LiFe₄HfN₅ in Cm by r2SCAN meta-GGA => unit cell volume 246.6 Å³, number of formula units Z 2, volume per atom 11.21 Å³
HgO in I4/m by mBEEF (remark: doubtful: it relaxed to a cell whose proportions differ from the given one's by over 8%) => unit cell volume (Z = 8) 342.0 Å³
tetragonal calcium titanate perovskite by r2SCANh => unit cell volume (20 atoms) 221.8 Å³
YPd₅Bi₂ in I4/mmm by r2SCAN meta-GGA => unit cell volume 344.2 Å³, number of formula units Z 2, volume per atom 21.51 Å³
CeMnCuGe₂ in I4̄m2 by MS-PBEl => unit cell volume (10 atoms) 178.3 Å³, volume per atom 17.83 Å³
BaSr₂Sb₂ in P3̄m1 by DFT (PBEsol) => unit cell volume (5 atoms) 194.9 Å³
LaCo₂Ge₂ in I4/mmm by r2SCAN+SOC => unit cell volume (Z = 2) 169.9 Å³
Li₂NbPO₆ in R3̄ by r2SCANh => unit cell volume (hexagonal axes, Z = 3) 262.7 Å³, volume per atom 8.755 Å³
SrPdAgSi2 in I-4m2 by r2SCAN meta-GGA => unit cell volume (10 atoms) 192.1 Å³, volume per atom 19.21 Å³
SrCo₂As₄ in Fddd by DFT (PBE) => unit cell volume 1157 Å³, number of atoms in the cell 56
Zn₃S₂Te in Imm2 by MS1 => unit cell volume (12 atoms) 270.1 Å³
BaCo₄As₆ in C2/c by DFT (PBE) => unit cell volume (Z = 4) 769.1 Å³
ordered In₀.₄Ga₀.₆P₀.₂As₀.₈ in R3m by DFT (PBEsol) => unit cell volume (hexagonal axes) 730.4 Å³, number of atoms in the cell 30
InAl₃As₄ in P3m1 by DFT (PBEsol) => unit cell volume 192.7 Å³, number of formula units Z 1, volume per atom 24.08 Å³
HfCl₂Br₂ in P2/c by HSE06+D3 => unit cell volume 319.1 Å³, number of formula units Z 2
Sr5Mg in R32 by MACE-MPA-0 (machine-learned potential) => unit cell volume (hexagonal axes) 878.9 Å³, number of atoms in the cell 18